GGA-PBEsol run on HfTi3Nb2N6 (P4/mmm) finished: unit-cell volume = 121.6 Å³, number of formula units Z = 1
HSE run on orthorhombic NiNb2O6 (Cmmm, No. 65) (remark: not the ground state) finished: unit-cell volume = 405.7 Å³, number of formula units Z = 4
RPBE run on tetragonal NiCuAl (I4mm, No. 107) finished: unit-cell volume = 75.29 Å³, number of atoms in the cell = 6
revTPSS run on B1 SrSe finished: unit-cell volume = 246.6 Å³, number of formula units Z = 4
rSCAN run on rhombohedral LaCu (R-3m, No. 166) finished: unit-cell volume (hexagonal axes) = 314.1 Å³, number of atoms in the cell = 12
vdW-DF2 run on LiLuRuH6 (F-43m) finished: unit-cell volume (36 atoms) = 327.4 Å³
r²SCAN run on monoclinic RhIn2Si2 (C2/m, No. 12) finished: unit-cell volume (20 atoms) = 369.8 Å³
r²SCAN run on monoclinic CsBC2F8 (P2_1/m, No. 11) finished: unit-cell volume (Z = 2) = 360.2 Å³
GGA-PBEsol run on hexagonal Sc4CdPb (P-6m2, No. 187) finished: unit-cell volume = 134.3 Å³, number of formula units Z = 1
r²SCAN run on cubic LiMgPdSn (F-43m, No. 216) finished: unit-cell volume (Z = 4) = 269.6 Å³, volume per atom = 16.85 Å³
SevenNet-l3i5 (machine-learned potential) run on tetragonal La2AsO2 (I4/mmm, No. 139) finished: unit-cell volume = 210.7 Å³, number of atoms in the cell = 10, volume per atom = 21.07 Å³
r²SCAN run on rhombohedral Ba3CaSi8 (R32, No. 155) finished: unit-cell volume (hexagonal axes) = 880.0 Å³, number of formula units Z = 3, volume per atom = 24.44 Å³
r2SCAN+SOC run on WP2 (Cmc21) finished: unit-cell volume (12 atoms) = 177.3 Å³, volume per atom = 14.78 Å³
r²SCAN run on Ti2AlO (P63/mmc) finished: unit-cell volume (Z = 2) = 102.4 Å³
r²SCAN run on monoclinic VPdIr4 (C2/m, No. 12) finished: unit-cell volume (Z = 2) = 168.7 Å³
r²SCAN run on rhombohedral PtPbH6 (R-3m, No. 166) finished: unit-cell volume (hexagonal axes, 24 atoms) = 244.8 Å³
MACE-MPA-0 (machine-learned potential) run on monoclinic ZrSe2 (P2_1/m, No. 11) finished: unit-cell volume (Z = 2) = 143.8 Å³
r²SCAN run on orthorhombic CsAgO2 (Pmmm, No. 47) finished: unit-cell volume (Z = 1) = 78.71 Å³
GGA-PBEsol run on cubic Rb3CoH6 (Fm-3m, No. 225) finished: unit-cell volume = 597.1 Å³, number of formula units Z = 4, volume per atom = 14.93 Å³
PET-OMat-S (machine-learned potential) run on Si (Ia-3) finished: unit-cell volume (16 atoms) = 294.7 Å³
PET-OMat-S (machine-learned potential) run on orthorhombic RbBeCl3 (Cmc2_1, No. 36) finished: unit-cell volume = 587.3 Å³, number of formula units Z = 4
PET-OMat-S (machine-learned potential) run on tetragonal Nb2Co2In (P4/mbm, No. 127) finished: unit-cell volume (10 atoms) = 155.7 Å³
r2SCAN+rVV10 run on Pd5HgSb (P4/mmm) finished: unit-cell volume = 120.1 Å³, number of atoms in the cell = 7
r2SCAN+rVV10 run on C8H6F8N4O8 (P21/c) finished: unit-cell volume = 674.6 Å³, number of formula units Z = 2